Simulation summary

| crystal | symmetry | case | method | third-order force as a percentage of the second-order force for classical thermal displacements | 4ph percentage of the scattering rate of heat-carrying modes | percentage of κ_lat carried by phonon coherences |
|---|---|---|---|---|---|---|
| bismuth arsenate | I4₁/a, no. 88 | 600 K | r2SCAN meta-GGA | 20 | 24 | 34 |